Calculations on Zr6AgO in P-1 with DFT-r2SCAN yield a unit cell volume (8 atoms) of 159.8 Å³ and a volume per atom of 19.97 Å³.
Calculations on HfW2O6 in Pbcn with DFT-r2SCAN yield a volume of the unit cell (Z = 4) of 413.6 Å³.
Calculations on Ba2AuAs in Fm-3m with DFT-r2SCAN yield a cell volume V of 507.9 Å³, a number of atoms in the cell of 16 and a volume per atom of 31.75 Å³.
Calculations on BeGeN2 in Pna2_1 with r2SCAN+rVV10 yield a unit-cell volume (Z = 4) of 146.2 Å³.
With DFT-PBE, we obtain for InSc2GaN4 in I-4m2 a volume of the conventional unit cell (16 atoms) of 184.8 Å³.
With LAK, we obtain for Sr2HfFeO6 in Fm-3m a unit cell volume (Z = 4) of 494.1 Å³.
With MACE-MPA-0 (machine-learned potential), we obtain for Pb5SSe3Te in I4mm a conventional cell volume of 619.0 Å³ and a number of formula units Z of 2.
With LDA+U, we obtain for MgLa2SiO6 in R-3 a cell volume V (hexagonal axes) of 318.6 Å³, a number of formula units Z of 3 and a volume per atom of 10.62 Å³.
Calculations on SnPbSi4C5Ge in Cm with PET-OMAD-S (machine-learned potential) yield a volume of the conventional unit cell of 330.6 Å³ and a number of formula units Z of 2.
With DFT-r2SCAN, we obtain for Cd2P3I in C2/c a volume of the conventional unit cell (24 atoms) of 581.8 Å³.
Calculations on Sr3TiSnO7 in I4mm with DFT-PBEsol yield a unit-cell volume of 322.8 Å³ and a number of formula units Z of 2.
Calculations on La8PSe4S3 in R-3m with r2SCAN+rVV10 yield a cell volume V (hexagonal axes, Z = 3) of 1295 Å³.
Calculations on ZrTiN2 in R3m with DFT-PBE yield a unit cell volume (hexagonal axes, 12 atoms) of 164.9 Å³.
Calculations on tantalum trichloride (TaCl3) in C2/m with DFT-r2SCAN yield a cell volume V of 389.9 Å³ and a number of formula units Z of 4.
With r2SCAN+rVV10, we obtain for KZnAl2As3 in P4_2/mmc a volume of the unit cell (Z = 2) of 342.6 Å³ and a volume per atom of 24.47 Å³.
With DFT-PBEsol, we obtain for SbTe3 in P4/mmm a cell volume V of 123.2 Å³ and a number of atoms in the cell of 4.
Calculations on Dy2Pt2Pb in P4/mbm with DFT-r2SCAN yield a unit-cell volume (Z = 2) of 222.3 Å³.
With DFT-HSE06, we obtain for InGaB2As3Sb in Cm a unit cell volume (16 atoms) of 322.3 Å³.
With r2SCAN+rVV10, we obtain for Ba3SiO in Imma a volume of the unit cell (20 atoms) of 606.8 Å³ and a volume per atom of 30.34 Å³.
With r2SCAN+U, we obtain for CuMg8Ni15O24 in Cmm2 a cell volume V (96 atoms) of 882.2 Å³.
With r2SCAN+rVV10, we obtain for Hg2SeS in P-4m2 a unit cell volume (4 atoms) of 109.1 Å³.
With DFT-PBE, we obtain for HfWO5 in Pm a cell volume (Z = 1) of 98.14 Å³ and a volume per atom of 14.02 Å³.
Calculations on orthorhombic nickel germanide with DFT-r2SCAN yield a unit cell volume of 106.3 Å³, a number of atoms in the cell of 8 and a volume per atom of 13.29 Å³.
With HSE06+D3, we obtain for HfTeSe4 in P2/m a unit cell volume (Z = 1) of 149.9 Å³ and a volume per atom of 24.98 Å³.
Calculations on Pb12Ti11TcO35F in P4mm with DFT-r2SCAN yield a unit-cell volume of 804.0 Å³ and a number of atoms in the cell of 60.
With PET-MAD-S 1.6 (machine-learned potential), we obtain for SnSiO4 in P-42_1m a conventional cell volume (12 atoms) of 117.9 Å³.
Calculations on MnFe53 in R32 with DFT-r2SCAN yield a volume of the unit cell (hexagonal axes, Z = 3) of 1986 Å³.
With DFT-r2SCAN, we obtain for Na3Y3Se5S in Cm a unit cell volume of 602.5 Å³ and a number of atoms in the cell of 24.
With r2SCAN+rVV10, we obtain for CrMo3O12 in Pm a unit cell volume (Z = 1) of 194.0 Å³.
Calculations on BaPtHI in R3m with DFT-HSE06 yield a cell volume V (hexagonal axes) of 397.2 Å³, a number of atoms in the cell of 12 and a volume per atom of 33.10 Å³.
With DFT-PBEsol, we obtain for Ca3MgS4 in Cmmm a volume of the conventional unit cell of 338.7 Å³, a number of formula units Z of 2 and a volume per atom of 21.17 Å³.
Calculations on Mg5Co6Al in Immm with MACE-MPA-0 (machine-learned potential) yield a unit cell volume (24 atoms) of 330.7 Å³.